Calculated properties

formula; symmetry; functional; ρ_0 × λ (∥ c) [10⁻¹⁶ Ω m²]
tetragonal ScHf2Pt3; P4/mmm; PBEsol; 9.831